With r2SCAN+rVV10 shifted to the HSE06 gap, we obtain for GeS3Sr [C2/m] a refractive index at 589 nm (at 25° from c) of 2.27, a refractive index at 589 nm (along b) of 2.43 and a refractive index at 589 nm (at 27° from a) of 2.48.
Calculations on Ba3Mg7Ge4 (barium magnesium germanide) [C2/m] with r2SCAN meta-GGA yield a nearest neighbours (Mg–Ge) of 2.77 Å and a nearest neighbours (Ba–Ge) of 3.41 Å.
With r2SCAN meta-GGA, we obtain for Ba4Nb2O9 (barium niobium oxide) [P63/m] an energy above hull of 0.0 meV/atom, a cohesive energy of 6.25 eV/atom and a density of 5.49 g/cm³.
With r2SCAN meta-GGA, we obtain for the Hf-Zr-Zn-Ga compound Hf3ZrZnGa11 [P4mm] a mean Bader charge (Hf) of 1.30 e, a mean Bader charge (Zr) of 1.27 e, a mean Bader charge (Zn) of -0.33 e and a mean Bader charge (Ga) of -0.44 e.
Calculations on Sc3GaO (scandium gallium oxide) [P63/mmc] with r2SCAN meta-GGA yield a volume of 16.6 Å³ per atom.
Calculations on Ti4O5 (101) [I4/m] deposited on BaSb2O6 (10-11) [P-31m] with r2SCAN+rVV10 (remark: this method failed a lab check: work of separation) yield a work of separation of 4.13 J/m².
Calculations on SeTe7Zn8 [Pmm2] with DFT-LDA yield an electron effective mass of 0.09 electron masses.
With r2SCAN meta-GGA, we obtain for titanium monoaluminide (TiAl) [Pnma] an interband ε2 (0.5 eV) of 47, an interband ε2 (0.75 eV) of 40, an interband ε2 (1 eV) of 32, an interband ε2 (1.25 eV) of 27, an interband ε2 (1.5 eV) of 28 and an interband ε2 (2 eV) of 21.
Calculations on the Y-Au compound YAu3 [Pmmn] with r2SCAN+rVV10 yield a formation energy of -0.76 eV per atom.
With r2SCAN+rVV10 shifted to the HSE06 gap, we obtain for C9H10HoNO9 [P-1] a refractive index at long wavelengths of 1.71, an electronic permittivity of 2.91, a refractive index at 589 nm of 1.75, a birefringence at long wavelengths of 0.248, a birefringence at 589 nm of 0.293 and a Abbe number of 21.
Calculations on LiCe5Te8 [C2] with r2SCAN+rVV10 yield an energy above hull of 9 meV/atom, a cohesive energy of 4.77 eV/atom, a density of 6.58 g/cm³ and a formation energy with spin-orbit coupling of -1.661 eV/atom.
With GGA-PBEsol, we obtain for the Ru-Rh-Al compound Ru2RhAl3 [Cmmm] a lowest optical phonon at the zone centre (negative if imaginary) of 125.1 cm⁻¹.